crystal	symmetry	method	zero-frequency electronic refractive index	optical dielectric constant	refractive index at a wavelength of 589 nm	double refraction at long wavelengths	optical birefringence at 589 nm	direct absorption onset at α = 1 μm⁻¹ [eV]
AcAlIrO6	#149	r2SCAN shifted to the HSE06 gap	2.35	5.53	2.83	0.080	0.399	1.95